DFT results

compound; symmetry; system; theory; Sommerfeld coefficient γ in r2SCAN, with any correction for spin-orbit coupling [mJ/(mol K²)]; experimental value
MoB (molybdenum monoboride); Pnma; spin-orbit: if heavy; r²SCAN with the coupling to phonons; 4.76; MoB (phase not stated): Sommerfeld coefficient = 2.32 mJ/(mol K²)